Calculated properties

At the DFT (r2SCAN) level, Al3 Ni1 Sc3 Si2 (space group P-62m, #189) shows a distance between the nearest nickel and aluminum atoms of 2.52 Å, a distance between the nearest aluminum and silicon atoms of 2.56 Å and a distance between the nearest scandium and nickel atoms of 2.69 Å. At the r2SCAN+rVV10 level, Al1 As2 K2 Na1 (space group Ibam, #72) shows a calculated energy gap of 1.68 eV. According to DFT (r2SCAN), Ge2 Rh4 Si2 Zr3 (space group Immm, #71) has an ε″ (interband, 3 eV) of 16 and an ε″ (interband, 5 eV) of 9.5. According to r2SCAN+rVV10, Ba8SrSb6 (space group R-3) has a vibrational contribution to the free energy at 50 K of 13 meV/atom, a vibrational contribution to the free energy at 100 K of 3 meV/atom, a vibrational contribution to the free energy at 200 K of -32 meV/atom, a vibrational contribution to the free energy at 298 K of -80 meV/atom, a vibrational contribution to the free energy at 600 K of -270 meV/atom and a vibrational contribution to the free energy at 1000 K of -582 meV/atom.